Calculated properties

Formula & Symmetry & Theory & Energy above the ground-state hull [meV/atom] & E_coh per atom [eV/atom] & Calculated density [g/cm³] \\
\hline
orthorhombic Ag2CeSrF8 & Pmmm & r²SCAN & 25 & 4.65 & 5.36 \\